DFT results

When SrSnOTe [Pnma] is calculated with r²SCAN+rVV10, the energy above the hull (EAH) is 57 meV per atom, the cohesive energy E_c is 4.43 eV atom⁻¹, the mass density is 5.63 g/cm3 and the SOC-corrected formation energy is -1.732 eV atom⁻¹.
We ran r²SCAN on Sr3ZrF10 [Cmcm] and found that its energy above the hull (EAH) is 2 meV per atom, its cohesive energy E_c is 5.62 eV atom⁻¹ and its mass density is 4.67 g/cm3.
We ran r²SCAN+rVV10 on Cs2CuScBr6 [Fm-3m] and found that its energy above the hull (EAH) is 32 meV per atom, its cohesive energy E_c is 3.58 eV atom⁻¹ and its mass density is 4.70 g/cm3.
We ran r²SCAN+rVV10 on Cs3Sr2CaBr9 [P-3m1] and found that its energy above the hull (EAH) is 29 meV per atom, its cohesive energy E_c is 3.71 eV atom⁻¹ and its mass density is 3.74 g/cm3.